Computed values

formula; case; functional; binding energy of the two layers [J/m²]
PbZnSeTe; free-standing 2D crystal, bilayer, one layer rotated by 180°, Se directly above Te; r²SCAN+D3(BJ); 0.160
InSb2Te4; sheet, two layers, parallel, Te over Te; r²SCAN+D3(BJ); 0.205